Crystal	Symmetry	Theory	Result
orthorhombic NbCoTe₂	Cmce	r2SCAN+rVV10	⟨V_Bader⟩(Co) 12.4 Å³; ⟨V_Bader⟩(Nb) 14.7 Å³; ⟨V_Bader⟩(Te) 31.9 Å³
LuMn2Ge2	I4/mmm	r2SCAN	⟨V_Bader⟩(Lu) 15.5 Å³; ⟨V_Bader⟩(Mn) 13.7 Å³; ⟨V_Bader⟩(Ge) 21.6 Å³